Computed values

tetragonal zirconium trialuminide by rVV10 => unit cell volume 280.0 Å³, number of formula units Z 4
Ta4RuCo4Ni (P4/mmm) by GGA-PBEsol => unit cell volume (Z = 1) 135.3 Å³